Calculated properties

crystal & symmetry & case & functional & remark & result \\
\hline
Ga$_7$Zn$_5$La & Imm2 & - & r2SCAN meta-GGA & - & plasma energy ħω_p 6.19 eV; v$_F$,rms 8.65 ×10⁵ m/s; ρλ 11.8 ×10⁻¹⁶ Ω m²; ω$_p$,min 6.10 eV; largest intraband plasma frequency 6.30 eV; best-axis ρλ 11.5 ×10⁻¹⁶ Ω m² \\
YC$_2$ (yttrium dicarbide) & Cmmm & - & r2SCAN meta-GGA & doubtful: the cells may differ in a second way, such as a distortion that only some of them made, so their differences needn't come from the stated change & N(E) within ~0.4 eV of E$_F$ 0.298 states/eV per atom; highest Γ-point phonon frequency of the simulation cell 968.1 1/cm \\
MgNi$_2$Fe$_3$SbP$_6$O$_{24}$ & P1 & - & r²SCAN+U shifted to the HSE06 gap & - & refractive index in the long-wavelength limit 1.74; electronic contribution to the dielectric constant 3.03; RI at 589 nm 1.77; long-wavelength birefringence 0.022; birefringence Δn at 589 nm 0.017; direct-transition absorption onset at α = 1 × 10⁴ cm⁻¹ 1.73 eV \\
GaYF$_6$ & C2/m & - & r²SCAN+rVV10 shifted to the HSE06 gap & - & direct-transition absorption onset at α = 1 × 10⁴ cm⁻¹ 8.66 eV; calculated E$_{onset}$ − E$_g$ 0.14 eV; direct-transition absorption onset at α = 10 × 10⁴ cm⁻¹ 9.59 eV; linear absorption coefficient (direct transitions, 589 nm) 0.00 per μm; ideal solar cell efficiency for a 0.5 μm thick absorber with direct absorption only 0.0 % \\
orthorhombic bismuth tantalate & - & mobile holes (h⁺) & r²SCAN + spin-orbit coupling & - & absolute Seebeck coefficient S(T = 600 K) at doping level N = 1e+18 cm⁻³ 757 uV/K; absolute Seebeck coefficient S(T = 600 K) at doping level N = 1e+19 cm⁻³ 559 uV/K; absolute Seebeck coefficient S(T = 600 K) at doping level N = 1e+20 cm⁻³ 362 uV/K; absolute Seebeck coefficient S(T = 600 K) at doping level N = 1e+21 cm⁻³ 171 uV/K \\
Mo$_2$Ta$_2$O$_{11}$ & R$\bar{3}$m & mobile holes (h⁺) & HSE06 + spin-orbit coupling & - & absolute Seebeck coefficient S(T = 300 K) at doping level N = 1e+18 cm⁻³ 767 uV/K; absolute Seebeck coefficient S(T = 300 K) at doping level N = 1e+19 cm⁻³ 569 uV/K; absolute Seebeck coefficient S(T = 300 K) at doping level N = 1e+20 cm⁻³ 374 uV/K; absolute Seebeck coefficient S(T = 300 K) at doping level N = 1e+21 cm⁻³ 189 uV/K \\
CuCoHf$_2$ & P4/mmm & - & r2SCAN meta-GGA & doubtful: the cells may be in different spin or electronic states, so their differences needn't come from the stated change & N(E) within ~0.4 eV of E$_F$ 0.669 states/eV per atom \\
NpYCs$_2$Se$_4$ & P2/m & - & r²SCAN+rVV10 & - & calculated direct band gap 0.71 eV \\
PdV$_3$Sb$_3$ & P3$_1$12 & - & r²SCAN+rVV10 & - & V/N 19.2 Å³ per atom \\
Zn$_2$Ge$_3$Ta$_2$O$_{13}$ & P$\bar{1}$ & - & r2SCAN meta-GGA & - & magnetization M 0.00 Bohr magnetons per atom \\
(111) Al$_2$PdTc surface & P4/mmm & - & r2SCAN meta-GGA & - & surface energy σ 2.01 J m⁻² \\
Rb3MnCl5 & I4/mcm & - & r²SCAN+U+rVV10 & - & Neel temperature 1.6 K; mean-field estimate of the ordering temperature 2.2 K; T$_{CW}$ -2.2 K; spin wave (SW) bandwidth W$_{SW}$ 0.22 meV; spin-wave velocity along the fastest direction 0.13 km s⁻¹ \\
YbTaO4 & C2/c & - & r2SCAN meta-GGA & - & on-site magnetic moment m_Yb 0.94 μ_B \\
(210) Y$_3$BBr$_3$ surface & I4$_1$32 & - & r2SCAN meta-GGA & perhaps lowered by a distortion & surface energy σ 0.67 J m⁻² \\
VTa$_9$O$_{25}$ & I$\bar{4}$ & mobile holes (h⁺) & r²SCAN + spin-orbit coupling & The holes are so heavy that they may hop rather than move in bands, which the calculation assumes & absolute Seebeck coefficient S(T = 300 K) at doping level N = 1e+18 cm⁻³ 686 uV/K; absolute Seebeck coefficient S(T = 300 K) at doping level N = 1e+19 cm⁻³ 488 uV/K; absolute Seebeck coefficient S(T = 300 K) at doping level N = 1e+20 cm⁻³ 292 uV/K; absolute Seebeck coefficient S(T = 300 K) at doping level N = 1e+21 cm⁻³ 118 uV/K \\
PtO$_2$ (platinum dioxide) & R$\bar{3}$m & - & r²SCAN + spin-orbit coupling & - & valence-band spin splitting 0.00 meV; linear spin-splitting coefficient for holes 0.00 eV Å; conduction-electron spin splitting 0.00 meV; conduction-band spin-splitting constant α 0.00 eV Å \\